Simulation summary

revPBE gives La1 P12 Ru4 (space group Im-3) a magnetic moment of 0.00 μB per formula unit. r²SCAN gives N5 Ti1 Y4 (space group Immm) a magnetic moment of 0.00 μB per formula unit. r²SCAN gives As1 S4 Sc5 (space group Immm) a magnetic moment of 0.00 μB per formula unit. r²SCAN predicts that Al1 Li1 Mg1 O3 (space group Imm2) has a magnetic moment of 0.00 μB per formula unit. r2SCAN+rVV10 gives HfZn2Sn (space group P4/mmm) a magnetic moment of 0.00 μB per formula unit. r2SCAN+rVV10 gives N2 O2 Th1 W1 (space group I4_1) a magnetic moment of 0.00 μB per formula unit. HSE gives CoFe5 (space group Amm2) (remark: another spin order may be lower) a magnetic moment of 15.76 μB per formula unit. HSE gives Cu1 O1 Tl1 (space group Cmcm) a magnetic moment of 0.00 μB per formula unit. r²SCAN gives Al3 Ca1 Fe2 (space group P6/mmm) a magnetic moment of 0.00 μB per formula unit. GGA-PBE gives Cd1 Co1 K2 P2 (space group Cmce) a magnetic moment of 0.00 μB per formula unit. r²SCAN gives Cu1 N28 Sc16 Ti14 (space group P2/m) a magnetic moment of 0.00 μB per formula unit. HSE06+D3(BJ) predicts that Ge1 Se3 Ti1 (space group R-3) (remark: doubtful: a missing or small moment may come from starting with too little spin, or none) has a magnetic moment of 0.00 μB per formula unit.